Ba3Pt2Sb4 [C2/m, no. 12] | r2SCAN+rVV10 | interband imaginary permittivity ε″ at 3 eV: 9.4 | interband imaginary permittivity ε″ at 5 eV: 6.8
CaY4Al5 [P4/mmm] | DFT-r2SCAN | interband imaginary permittivity ε″ at 3 eV: 16 | interband imaginary permittivity ε″ at 5 eV: 3.9
Mg2Pt3Ga2 [R-3m, no. 166] | DFT-r2SCAN | interband imaginary permittivity ε″ at 0.5 eV: 26 | interband imaginary permittivity ε″ at 0.75 eV: 20 | interband imaginary permittivity ε″ at 1 eV: 15 | interband imaginary permittivity ε″ at 1.25 eV: 16 | interband imaginary permittivity ε″ at 1.5 eV: 34 | interband imaginary permittivity ε″ at 2 eV: 22
Ba2Pt4Zn3Ge [P-4m2, no. 115] | DFT-r2SCAN | interband imaginary permittivity ε″ at 0.5 eV: 43 | interband imaginary permittivity ε″ at 0.75 eV: 29 | interband imaginary permittivity ε″ at 1 eV: 25 | interband imaginary permittivity ε″ at 1.25 eV: 32 | interband imaginary permittivity ε″ at 1.5 eV: 23 | interband imaginary permittivity ε″ at 2 eV: 14